According to GGA-PBEsol, Pd2Fe3Co2 in Imm2 (remark: another spin order may be lower) has a magnetic moment per formula unit of 12.29 μB.